Ti4SiGe3Te4 (I-42m) by MACE-MPA-0 (machine-learned potential) => unit cell volume (24 atoms) 460.3 Å³
Au3Cu2In (P-6m2) by AM05 => volume of the conventional unit cell 96.07 Å³, number of formula units Z 1, volume per atom 16.01 Å³
Pt (Fm-3m) by r²SCAN => cell volume V 61.29 Å³, number of atoms in the cell 4
CdZn₂P₂O₈ (P-1) by r²SCAN => volume of the conventional unit cell (Z = 1) 152.6 Å³